Simulation summary

compound, space group, functional, net magnetic moment [μB/formula unit]
La2Au3Al, Pmm2, r²SCAN, 0.00
Li2TlMnCl8, P-1, r²SCAN+U, 4.00